Computed values

orthorhombic BaSe (Cmcm, no. 63), gap: G0W0, wavelength: 589, thickness: 500 | r2SCAN+rVV10 with independent particles and G0W0's gap, at 589 nm | refractive index at 589 nm (for photon energies below the direct gap) 2.35 | optical birefringence at λ = 589 nm (provided ħω is below the direct bandgap) 0.050
rhombohedral NaAsF6 (R-3), gap: HSE06, wavelength: 589, thickness: 500 | r2SCAN with independent particles and HSE06's gap, at 589 nm | refractive index at 589 nm (for photon energies below the direct gap) 1.37 | optical birefringence at λ = 589 nm (provided ħω is below the direct bandgap) 0.000
Cs3S4I9 (P2), gap: HSE06, wavelength: 589, thickness: 500 | r2SCAN+rVV10 with independent particles and HSE06's gap, at 589 nm | refractive index at 589 nm (for photon energies below the direct gap) 2.40 | optical birefringence at λ = 589 nm (provided ħω is below the direct bandgap) 0.896